First-principles data

Calculations on a P vacancy in B₆P (space group R3̄m, no. 166) with r2SCAN with HSE06 band edges yield a N_unpaired (q = +1) of 0.00, a N_unpaired (q = 0) of 1, a N_unpaired (q = -1) of 0.00 and a N_unpaired (q = -2) of 1.
Calculations on antisite Mg on the Al sublattice in pyrope (Mg₃Al₂Si₃O₁₂) with r2SCAN with HSE06 band edges (remark: further charges may be stable) yield a N_unpaired (q = 0) of 1 and a N_unpaired (q = -1) of 0.00.
Calculations on antisite P on the B sublattice in wurtzite BP with r2SCAN with HSE06 band edges yield a N_unpaired (q = +2) of 0.00, a N_unpaired (q = +1) of 1 and a N_unpaired (q = 0) of 0.00.
With r2SCAN with HSE06 band edges, we obtain for a Si vacancy in spodumene (LiAlSi₂O₆) (remark: further charges may be stable) a N_unpaired (q = +3) of 1, a N_unpaired (q = +2) of 0.00, a N_unpaired (q = +1) of 1, a N_unpaired (q = 0) of 2, a N_unpaired (q = -3) of 1 and a N_unpaired (q = -4) of 0.00.
Calculations on O on Cl's site in ErBi2O4Cl (space group P4/mmm) with r2SCAN with HSE06 band edges yield a N_unpaired (q = +1) of 0.00, a N_unpaired (q = 0) of 1 and a N_unpaired (q = -1) of 0.00.
Calculations on a Sn vacancy in Ba₆SnNb₄O₁₈ (space group R3̄m, no. 166) with r2SCAN with HSE06 band edges yield a N_unpaired (q = +2) of 0.00, a N_unpaired (q = +1) of 1 and a N_unpaired (q = -4) of 0.00.
With r2SCAN+rVV10 with HSE06 band edges, we obtain for N incorporated on the Se sublattice in Ca₂Bi₂Se₅ (space group P3̄m1, no. 164) (2d site at (1/3, 2/3, 0.41)) (remark: further charges may be stable) a N_unpaired (q = 0) of 1 and a N_unpaired (q = -1) of 0.00.
Calculations on a H interstitial defect in Cs₂RbGe₂Br₇ (space group C2/m, no. 12) with r2SCAN+rVV10 with HSE06 band edges yield a N_unpaired (q = +1) of 0.00, a N_unpaired (q = 0) of 1 and a N_unpaired (q = -1) of 0.00.
Calculations on interstitial Pd in PdGeO4 (space group C2/m) with r2SCAN+rVV10 with HSE06 band edges (remark: further charges may be stable) yield a N_unpaired (q = +4) of 0.00, a N_unpaired (q = +3) of 1, a N_unpaired (q = +2) of 2 and a N_unpaired (q = +1) of 1.
Calculations on N on S's site in 2H-WS2 (space group P63/mmc) with r2SCAN+rVV10 with HSE06 band edges yield a N_unpaired (q = 0) of 1 and a N_unpaired (q = -1) of 0.00.
Calculations on a Ga vacancy in defect chalcopyrite ZnGa₂Se₄ (2b position, fractional coordinates 0, 0, 0.5) with r2SCAN with HSE06 band edges (remark: further charges may be stable) yield a N_unpaired (q = +3) of 0.00, a N_unpaired (q = +2) of 1, a N_unpaired (q = +1) of 0.00, a N_unpaired (q = -1) of 2, a N_unpaired (q = -2) of 1 and a N_unpaired (q = -3) of 0.00.
With r2SCAN with HSE06 band edges, we obtain for N incorporated on the O sublattice in BiSnSbO₆ (space group P312, no. 149) a N_unpaired (q = 0) of 1 and a N_unpaired (q = -1) of 0.00.
With r2SCAN with HSE06 band edges, we obtain for a H interstitial defect in YCuTeS (space group P2₁/c, no. 14) a N_unpaired (q = +1) of 0.00, a N_unpaired (q = 0) of 1 and a N_unpaired (q = -1) of 0.00.
Calculations on Mg vacancy in MgCd2ZnTe4 (space group I-4) with r2SCAN+rVV10 with HSE06 band edges (remark: further charges may be stable) yield a N_unpaired (q = 0) of 0.00, a N_unpaired (q = -1) of 1 and a N_unpaired (q = -2) of 0.00.
With r2SCAN with HSE06 band edges, we obtain for a Cu interstitial defect in Y₂(CN₂)₃ (space group R3̄c, no. 167) (remark: further charges may be stable) a N_unpaired (q = +2) of 1, a N_unpaired (q = +1) of 0.00 and a N_unpaired (q = -1) of 0.00.
Calculations on Si incorporated on the vanadium sublattice in Ca₂BiVO₆ (space group Cmc2₁, no. 36) with r2SCAN with HSE06 band edges (remark: further charges may be stable) yield a N_unpaired (q = 0) of 1 and a N_unpaired (q = -1) of 0.00.
With r2SCAN with HSE06 band edges, we obtain for an O vacancy in SrC₂O₂N₂ (space group R3c, no. 161) (18b position, fractional coordinates 0.17, 0.42, 0.54) (remark: further charges may be stable) a N_unpaired (q = +2) of 0.00, a N_unpaired (q = +1) of 1, a N_unpaired (q = 0) of 0.00, a N_unpaired (q = -1) of 1 and a N_unpaired (q = -2) of 0.00.
With r2SCAN+rVV10 with HSE06 band edges, we obtain for In vacancy in AgZn2InTe4 (space group I-42m) (remark: further charges may be stable) a N_unpaired (q = +1) of 0.00, a N_unpaired (q = 0) of 1, a N_unpaired (q = -1) of 2, a N_unpaired (q = -2) of 1 and a N_unpaired (q = -3) of 0.00.
With r2SCAN with HSE06 band edges, we obtain for antisite As on the Al sublattice in Ca₃Al₂As₄ (space group C2/c, no. 15) (remark: further charges may be stable) a N_unpaired (q = +2) of 0.00, a N_unpaired (q = +1) of 1, a N_unpaired (q = 0) of 0.00 and a N_unpaired (q = -2) of 0.00.
With r2SCAN with HSE06 band edges, we obtain for Co incorporated on the Ag sublattice in AgNO₃ (space group R3c, no. 161) (remark: further charges may be stable) a N_unpaired (q = +2) of 0.00, a N_unpaired (q = +1) of 3 and a N_unpaired (q = 0) of 2.
Calculations on Co incorporated on the Mg sublattice in lithium niobate-type MgTiO₃ with r2SCAN with HSE06 band edges (remark: further charges may be stable) yield a N_unpaired (q = +3) of 2, a N_unpaired (q = +2) of 1, a N_unpaired (q = +1) of 0.00, a N_unpaired (q = 0) of 3 and a N_unpaired (q = -1) of 2.
Calculations on Se incorporated on the As sublattice in Sr₃SnAs₄ (space group Pnma, no. 62) (on the 4c site with fractional coordinates (0.18, 0.25, 0.79)) with r2SCAN+rVV10 with HSE06 band edges (remark: further charges may be stable) yield a N_unpaired (q = +1) of 0.00 and a N_unpaired (q = 0) of 1.
Calculations on a W vacancy in orthorhombic Zr₂WO₄(PO₄)₂ with r2SCAN with HSE06 band edges yield a N_unpaired (q = +1) of 1, a N_unpaired (q = 0) of 0.00, a N_unpaired (q = -1) of 1, a N_unpaired (q = -2) of 0.00 and a N_unpaired (q = -3) of 1.
With r2SCAN with HSE06 band edges, we obtain for N on O's site in Na4PbO4 (space group P-1) (site 2i at 0.34 0.35 0.97) a N_unpaired (q = +2) of 1, a N_unpaired (q = +1) of 2 and a N_unpaired (q = 0) of 1.
Calculations on K incorporated on the Ba sublattice in Ba₃(BO₃)As (space group P6₃/mmc, no. 194) (4f site at (1/3, 2/3, 0.6)) with r2SCAN with HSE06 band edges (remark: further charges may be stable) yield a N_unpaired (q = 0) of 1 and a N_unpaired (q = -1) of 0.00.
Calculations on O on Sb's site in Al8SbAs7 (space group F-43m) with r2SCAN with HSE06 band edges yield a N_unpaired (q = +1) of 0.00, a N_unpaired (q = 0) of 1 and a N_unpaired (q = -1) of 0.00.
With r2SCAN with HSE06 band edges, we obtain for an O vacancy in BaZnO₂ (space group P3₁21, no. 152) (remark: further charges may be stable) a N_unpaired (q = +2) of 0.00, a N_unpaired (q = +1) of 1 and a N_unpaired (q = 0) of 0.00.
With r2SCAN+rVV10 with HSE06 band edges, we obtain for a native B interstitial in Bi₃B₅O₁₂ (space group Pnma, no. 62) a N_unpaired (q = +3) of 0.00 and a N_unpaired (q = +2) of 1.
Calculations on a Fe interstitial defect in InSb with r2SCAN+rVV10 with HSE06 band edges (remark: further charges may be stable) yield a N_unpaired (q = +2) of 4 and a N_unpaired (q = +1) of 3.
Calculations on a K vacancy in KTbS₂ (space group R3̄m, no. 166) with r2SCAN+rVV10 with HSE06 band edges (remark: further charges may be stable) yield a N_unpaired (q = +1) of 0.00, a N_unpaired (q = 0) of 1 and a N_unpaired (q = -1) of 0.00.
With r2SCAN+rVV10 with HSE06 band edges, we obtain for F on S's site in YAuS2 (space group R-3m) a N_unpaired (q = +1) of 0.00, a N_unpaired (q = 0) of 1 and a N_unpaired (q = -1) of 0.00.
Calculations on N on Ga's site in CuAu-ordered GaAlN2 (space group P-4m2) with r2SCAN with HSE06 band edges yield a N_unpaired (q = +2) of 0.00, a N_unpaired (q = +1) of 1, a N_unpaired (q = 0) of 0.00, a N_unpaired (q = -1) of 1 and a N_unpaired (q = -2) of 0.00.